First-principles data

Compound, Space group, Case, Method, Remark, Result
RbKLa2Te4, C2/m, "+1.5% uniaxial strain along [001], other dimensions held", DFT (PBE), -, elastic strain energy 1.246 meV/atom; tension-positive uniaxial stress 0.677 GPa
ordered Ge0.25Si0.75, "P3m1, #156", +0.8% (0001) biaxial strain, DFT (PBEsol), -, elastic strain energy 1.728 meV/atom; ⟨σ_∥⟩ (tension positive) 1.667 GPa
SnGe3Si8, "P3m1, #156", "under biaxial strain of +2.4% in the (0001) plane, other dimensions fixed", DFT (PBEsol), -, elastic strain energy 14.21 meV/atom; ⟨σ_∥⟩ (tension positive) 4.249 GPa
YNiSb, F-43m, +3% uniaxial strain along [001], DFT-LDA, -, elastic strain energy 10.45 meV/atom; tension-positive uniaxial stress 5.538 GPa
2H-SiC, -, +1% (10-10) biaxial strain, Tersoff (force field), -, elastic strain energy 3.553 meV/atom; ⟨σ_∥⟩ (tension positive) 5.548 GPa
C, "R-3m, #166", -2% (0001) biaxial strain, GFN1-xTB (tight binding), -, elastic strain energy 34.06 meV/atom; ⟨σ_∥⟩ (tension positive) -32.85 GPa
calcite (CaCO3), -, uniaxial strain ε = -1.5% along [0001], PET-OMAD-S (machine-learned potential), -, elastic strain energy 0.479 meV/atom; tension-positive uniaxial stress -0.796 GPa
B2 AuZn, -, "under uniaxial strain of +1% in the [111] direction, other dimensions fixed", MACE-MPA-0 (machine-learned potential), -, elastic strain energy 0.840 meV/atom; tension-positive uniaxial stress 1.627 GPa
HfSiC2, "P-4m2, #115", uniaxial strain ε = -2% along [100], DFT-LDA, -, elastic strain energy 4.626 meV/atom; tension-positive uniaxial stress -5.942 GPa
zinc blende GaP, "F-43m, #216", -1.5% (001) biaxial strain, MACE-MPA-0 (machine-learned potential), -, elastic strain energy 3.565 meV/atom; ⟨σ_∥⟩ (tension positive) -1.838 GPa
rhombohedral LaAlO3, R-3c, -0.5% biaxial strain in the (0001) plane, DFT (PBEsol), -, elastic strain energy 0.768 meV/atom; ⟨σ_∥⟩ (tension positive) -2.200 GPa
Mg3NF3, "Pm-3m, #221", "under biaxial strain of +2.4% in the (111) plane, other dimensions fixed", PET-OMAD-S (machine-learned potential), -, elastic strain energy 10.35 meV/atom; ⟨σ_∥⟩ (tension positive) 6.185 GPa
cubic AlAs, -, uniaxial strain ε = +2.25% along [111], PET-MAD-S 1.6 (machine-learned potential), -, elastic strain energy 4.480 meV/atom; tension-positive uniaxial stress 2.773 GPa
fluorite-type PtAl2, "Fm-3m, #225", +3% (110) biaxial strain, PBE+rVV10L, doubtful, elastic strain energy 12.97 meV/atom
zinc blende BP, "F-43m, #216", uniaxial strain ε = +1% along [111], DFT (PBEsol), -, elastic strain energy 1.314 meV/atom; tension-positive uniaxial stress 4.029 GPa
hexagonal GaN, -, "under biaxial strain of +1.6% in the (11-20) plane, other dimensions fixed", PET-OMat-S (machine-learned potential), -, elastic strain energy 7.689 meV/atom; ⟨σ_∥⟩ (tension positive) 6.313 GPa
B2NAs, "P-4m2, #115", "under uniaxial strain of +3% in the [110] direction, other dimensions fixed", revPBE, -, elastic strain energy 9.678 meV/atom; tension-positive uniaxial stress 10.55 GPa
wurtzite ZnO, P63mc, -1% biaxial strain in the (0001) plane, PET-MAD-S 1.6 (machine-learned potential), -, elastic strain energy 1.664 meV/atom; ⟨σ_∥⟩ (tension positive) -2.275 GPa
BaMg2Sb2, "P-3m1, #164", -0.8% (0001) biaxial strain, PET-OMAD-S+D3(BJ) (machine-learned potential), -, elastic strain energy 0.938 meV/atom; ⟨σ_∥⟩ (tension positive) -0.639 GPa
cubic AlP, -, +0.8% (110) biaxial strain, GFN1-xTB (tight binding), -, elastic strain energy 1.174 meV/atom; ⟨σ_∥⟩ (tension positive) 1.065 GPa
zinc-blende GaAs, F-43m, "+3% uniaxial strain along [001], other dimensions held", DFT (PBE), -, elastic strain energy 6.215 meV/atom; tension-positive uniaxial stress 2.746 GPa
Ba2RuMnBi4, "I-4m2, #119", "under biaxial strain of +1.5% in the (001) plane, other dimensions fixed", MACE-MPA-0 (machine-learned potential), -, elastic strain energy 3.571 meV/atom; ⟨σ_∥⟩ (tension positive) 1.150 GPa